DFT results

the germanium (111)/calcium oxide (100) heterojunction was studied in r2SCAN+rVV10 with HSE06 band edges, where its valence offset (film less substrate) equals 3.47 eV and its conduction offset (film less substrate) equals -1.17 eV.
Within r2SCAN meta-GGA, C2V3 (space group No. 167) is found to have a plasma energy of 3.7 eV, a root mean square Fermi speed of 0.27 ×10⁶ m/s, a states of both spins at Fermi level of 0.73 per eV per atom, an electron phonon coupling lambda of 0.72, a transport electron phonon coupling of 0.74 and a phonon energy below which half of the transport coupling lies of 27 meV.